At the DFT (r2SCAN) level, ScMn2Pd5 (I4/mmm) shows an energy above hull of 23 meV/atom, a cohesive energy of 4.56 eV/atom, a states at Fermi level of 0.34 per eV per atom, an unenhanced Sommerfeld coefficient of 6.48 mJ/(mol K²) and a density of 9.34 g/cm³.
According to r2SCAN+U+rVV10, C10H16CoO10 (P-1) has an isochoric heat capacity (50 K) of 67 J/(mol K), an isochoric heat capacity (100 K) of 155 J/(mol K), an isochoric heat capacity (200 K) of 285 J/(mol K), an isochoric heat capacity (298 K) of 385 J/(mol K), an isochoric heat capacity (600 K) of 592 J/(mol K) and an isochoric heat capacity (1000 K) of 725 J/(mol K).
At the DFT (r2SCAN) level, BaMg4Si3 (P4/mmm) shows an energy above hull of 0.0 meV/atom, a cohesive energy of 3.20 eV/atom, a states at Fermi level of 0.11 per eV per atom, an unenhanced Sommerfeld coefficient of 2.00 mJ/(mol K²) and a density of 2.90 g/cm³.
At the r2SCAN+rVV10 level, RbLaCuSe3 (Cmcm) shows an energy above hull of 102 meV/atom, a cohesive energy of 4.26 eV/atom, a states at Fermi level of 0.39 per eV per atom, an unenhanced Sommerfeld coefficient of 5.52 mJ/(mol K²) and a density of 4.97 g/cm³.
At the DFT (r2SCAN) level, Sr2Ir2GaSi (P4mm) shows an energy above hull of 8 meV/atom, a cohesive energy of 4.94 eV/atom, a states at Fermi level of 0.47 per eV per atom, an unenhanced Sommerfeld coefficient of 6.66 mJ/(mol K²), a density of 7.85 g/cm³ and a formation energy with spin-orbit coupling of -0.696 eV/atom.
At the PBEsol+DMFT level, Hf2MoFe (Fm-3m) shows an electronic heat capacity coefficient γ of 13.196 mJ/(mol K²).
According to PBEsol+DMFT, Co3Zn (11-20) (P-6m2) (6.3 Å thick film) has an electronic heat capacity coefficient γ of 125.00 mJ/(mol K²).
According to DFT (r2SCAN), G-phase Sc6Co16Si7 has a vibrational entropy (50 K) of 23 J/(mol K), a vibrational entropy (100 K) of 151 J/(mol K), a vibrational entropy (200 K) of 464 J/(mol K), a vibrational entropy (298 K) of 705 J/(mol K), a vibrational entropy (600 K) of 1180 J/(mol K) and a vibrational entropy (1000 K) of 1543 J/(mol K).
At the DFT (r2SCAN) level, MgRh3Zn2 (P4/mmm) shows an energy above hull of 5 meV/atom, a cohesive energy of 3.94 eV/atom, a states at Fermi level of 0.48 per eV per atom, an unenhanced Sommerfeld coefficient of 6.78 mJ/(mol K²) and a density of 9.31 g/cm³.
According to PBEsol+DMFT, Ni9ZnSb2 (P4/mmm) has an electronic heat capacity coefficient γ of 37.55 mJ/(mol K²).
According to DFT (r2SCAN), CaZr2Zn6 (P6/mmm) has an energy above hull of 58 meV/atom, a cohesive energy of 2.77 eV/atom, a states at Fermi level of 0.37 per eV per atom, an unenhanced Sommerfeld coefficient of 7.83 mJ/(mol K²) and a density of 6.34 g/cm³.
According to DFT (r2SCAN), Mg12In6Ga (R-3) has an energy above hull of 94 meV/atom, a cohesive energy of 2.03 eV/atom, a states at Fermi level of 0.41 per eV per atom, an unenhanced Sommerfeld coefficient of 18.4 mJ/(mol K²) and a density of 4.00 g/cm³.